Computed values

Within r²SCAN+rVV10, KBrCl6 (C2/m) is found to have an electron effective mass of 0.91 mₑ.
Within DFT-HSE06, BaSr2O3(10-11) (P-3m1) (a half-occupied layer of Ba termination above O, from the bulk band edges) is found to have a valence band maximum below the vacuum level of 3.94 eV.